Computed values

We ran r2SCAN on Ba2 O3 Ru1 (Immm) and found that its net magnetic moment is 0.00 μB/formula unit.
We ran r2SCAN on Pd7Pt6Cu19 (P4/mmm) and found that its net magnetic moment is 0.00 μB/formula unit.
When Be1 Cl3 Na1 (P-1) is calculated with r2SCAN0, the net magnetic moment is 0.00 μB/formula unit.
We ran r2SCAN on Al2 Nb1 (Cmcm) and found that its net magnetic moment is 0.00 μB/formula unit.
When Hf2Fe3Al (P63/mmc) is calculated with r2SCAN, the net magnetic moment is 0.00 μB/formula unit.
When As3 Cs1 K2 Zn3 (Cm) is calculated with HSEsol, the net magnetic moment is 0.00 μB/formula unit.
We ran PBEsol on DyAuIn (P-62m) (remark: 4f moments left out) and found that its net magnetic moment is 0.00 μB/formula unit.
When NiTiS3 (R-3) is calculated with r2SCAN, the net magnetic moment is 0.00 μB/formula unit.
When B6 La1 (Pm-3m) is calculated with r2SCAN, the net magnetic moment is 0.00 μB/formula unit.
When Fe2 Mn3 Pd1 Pt2 (C2/m) is calculated with PBEsol (remark: another spin order may be lower), the net magnetic moment is 15.71 μB/formula unit.
When Mn1 O7 Ru1 S1 (P-1) is calculated with r2SCAN+U+rVV10, the net magnetic moment is 0.00 μB/formula unit.
We ran revTPSS on Fe6 Ni1 Pt1 (P-6m2) (remark: another spin order may be lower) and found that its net magnetic moment is 17.60 μB/formula unit.
When Pd1 Pr1 Sn1 (P-62m) is calculated with r2SCAN (remark: 4f moments left out), the net magnetic moment is 0.00 μB/formula unit.
We ran HSE06 on Bi2SiO4S (Pca21) and found that its net magnetic moment is 0.00 μB/formula unit.
When C1 Pa1 (P4/mmm) is calculated with r2SCAN+rVV10, the net magnetic moment is 0.00 μB/formula unit.
We ran r2SCAN+rVV10 on anti-Ruddlesden-Popper Ba4Sb2O (I4/mmm) and found that its net magnetic moment is 0.00 μB/formula unit.
We ran r2SCAN on Ni1 Ru1 Sb1 Te3 (P21) and found that its net magnetic moment is 0.00 μB/formula unit.
We ran r2SCAN on Be1 Cl6 Cu1 Ga1 (Cc) and found that its net magnetic moment is 0.00 μB/formula unit.
We ran PBEsol+U on Er1 F1 Te1 (P4/nmm) (remark: another spin order may be lower) and found that its net magnetic moment is 2.29 μB/formula unit.
We ran r2SCAN on Mg2Pt2Sn (P4/mbm) and found that its net magnetic moment is 0.00 μB/formula unit.
When V3WO4(PO4)4 (P2) is calculated with r2SCAN+rVV10 (remark: the magnetic order is undecided), the net magnetic moment is 1.00 μB/formula unit.
We ran r2SCAN on Co3 Fe2 Pt2 (C2/m) and found that its net magnetic moment is 12.41 μB/formula unit.
We ran r2SCAN on Ge1 Hf2 Sb3 (P-4m2) and found that its net magnetic moment is 0.00 μB/formula unit.
We ran r2SCAN on Mn3Re3Cd2Ge4 (Cmmm) (remark: another spin order may be lower) and found that its net magnetic moment is 10.34 μB/formula unit.